First-principles data

| Compound | Space group | Theory | Result |
|---|---|---|---|
| tetragonal FeNiP₄ | P4/mmm | GGA-PBE | unit cell volume (6 atoms) 80.70 Å³ |
| monoclinic Pb₆Sn₂Se₇Te | Pm | GGA-PBEsol | unit cell volume 455.9 Å³; number of formula units Z 1 |
| cubic CuAl | Pm3̄m | r2SCAN meta-GGA | unit cell volume (2 atoms) 25.81 Å³ |
| rhombohedral K₄Cd₄W₃MoTe₈Cl₁₂ | R3 | r2SCAN meta-GGA | unit cell volume (hexagonal axes, 96 atoms) 2744 Å³ |
| high-temperature barium metasilicate | - | r2SCAN meta-GGA | unit cell volume (20 atoms) 321.6 Å³; volume per atom 16.08 Å³ |
| hexagonal ZnSi₃ | P6̄m2 | HSE06 hybrid DFT | unit cell volume (4 atoms) 58.78 Å³ |
| orthorhombic Cu₂MgSiSe₃S | Pmn2₁ | r2SCAN+rVV10 | unit cell volume 332.6 Å³; number of atoms in the cell 16 |
| orthorhombic CsNC | Amm2 | GGA-PBEsol | unit cell volume 147.2 Å³; number of formula units Z 2; volume per atom 24.53 Å³ |
| hexagonal InHf₃N₂ | P6₃/mmc | r2SCAN meta-GGA | unit cell volume 179.3 Å³; number of atoms in the cell 12 |
| Ba4Ti2PtO10 | Cmce | GGA-PBEsol | unit cell volume 993.8 Å³; number of formula units Z 4 |
| ScZr | P4/mmm | GGA-PBEsol | unit cell volume (Z = 1) 44.96 Å³; volume per atom 22.48 Å³ |
| orthorhombic CaAg₂Sn₂ | Fmmm | GGA-PBEsol | unit cell volume (20 atoms) 476.0 Å³; volume per atom 23.80 Å³ |